Q: What does GFN1-xTB (tight binding) give for WRu8 (space group I4/mmm)?
A: The volume of the conventional unit cell (Z = 2) is 258.9 Å³.

Task: estimate the PET-OMat-S (machine-learned potential) result for FeOF (space group Pmn21).
Answer: unit cell volume 69.52 Å³ and number of formula units Z 2